DFT results

| compound | symmetry | functional | g(EF) [per eV per atom] |
|---|---|---|---|
| Ba5Ga4 | C2/m | r2SCAN | 0.51 |
| Sc4CoNi | C2/c, no. 15 | r2SCAN | 0.76 |
| UFeB4 | Pbam, no. 55 | r2SCAN | 0.52 |
| FrEuZnTe3 | Cmcm | r2SCAN+rVV10 | 0.52 |
| PuReB4 | Pbam, no. 55 | r2SCAN | 0.26 |
| Ag2Cu2AsO6 | C2/m, no. 12 | r2SCAN+U | 0.41 |
| Ti3Fe2In | P4/mmm, no. 123 | r2SCAN | 0.55 |
| YScB12 | P4/mmm | r2SCAN | 0.15 |
| Ca6Zn5Ga | Cmmm, no. 65 | r2SCAN | 0.60 |
| ZrNiIrZn | I-4m2 | r2SCAN | 0.32 |
| V4WMo4 | I4/mmm, no. 139 | r2SCAN | 0.67 |
| Ca3Pd7Al2 | R-3m, no. 166 | r2SCAN | 0.35 |
| CaPd3Ge | P4mm, no. 99 | r2SCAN | 0.23 |
| Y3Mg3PtCuZn | P-6 | r2SCAN | 0.78 |
| Pd2Pt5Sn | Pbam, no. 55 | r2SCAN | 0.78 |
| GaBi2 | P6/mmm, no. 191 | r2SCAN+rVV10 | 0.47 |
| ScZr11 | P6/mmm, no. 191 | r2SCAN | 0.87 |
| NbNiAuZn | P4mm, no. 99 | r2SCAN | 0.68 |
| eta2-CuAl | C2/m | r2SCAN | 0.19 |
| SrTaO3 | P4/mbm | r2SCAN | 0.24 |
| Na3Li4Sn2 | P-3m1, no. 164 | r2SCAN | 0.27 |
| CaLa5Ag6 | Cmmm, no. 65 | r2SCAN | 0.78 |
| HfPd7Ga2 | I4/mmm, no. 139 | r2SCAN | 0.35 |
| MgAlB4 | Pbam, no. 55 | r2SCAN | 0.081 |